DFT results

PBE run on LiTaO3 (Cmcm) finished: volume of the conventional unit cell = 288.4 Å³, number of formula units Z = 4, volume per atom = 14.42 Å³
HSE06 run on AlSiCN (Pca2_1) finished: conventional cell volume (16 atoms) = 165.6 Å³
HSE06 run on Sr2ZnTeO6 (C2/m) finished: volume of the conventional unit cell (20 atoms) = 251.4 Å³
r²SCAN50 run on CsRbH2Cl4 (I422) finished: volume of the unit cell = 447.3 Å³, number of formula units Z = 2